- NiAs-type zirconium monotelluride: MACE-MPA-0 (machine-learned potential) cell volume (Z = 2) 96.03 Å³, volume per atom 24.01 Å³
- In₂AlGaP₂As₂ [Cmm2, no. 35]: PET-OMat-S (machine-learned potential) conventional cell volume 399.1 Å³, number of formula units Z 2
- In₃Ga₃P₂As₄ [P3m1, no. 156]: PET-OMAD-S (machine-learned potential) unit-cell volume (12 atoms) 294.6 Å³
- IrPt [P4/nmm, no. 129]: SevenNet-0 (machine-learned potential) volume of the unit cell (Z = 2) 61.14 Å³